DFT results

La(111) on Hf-ended HfB2(0001) (aluminium diboride structure)
functional: r²SCAN+rVV10
work of separation: 2.84 J/m²
work of adhesion (at most twice the metal's surface energy): 1.70 J/m²
contact angle: 0 degrees

amorphous Sn0.6Zr0.4O2 on GaP
functional: dielectric-dependent PBE0
remark: a learned potential made the glass; this method failed its lab check
computed insulator gap: 4.273 eV